With r2SCAN, we obtain for a dilute Ba solute in FeB-type HfSi (Pnma) a heat of solution of Ba on Hf's site of 3.51 eV, a heat of solution of Ba on Hf's site at saturation of 4.57 eV and a change of volume by one atom of Ba on Hf's site of 20.7 Å³.